Computed values

Compound	Method	Bulk modulus [GPa]	lab value
InTi2C MAX phase	r2SCAN+rVV10	142	bulk modulus 148 GPa (MAX phase)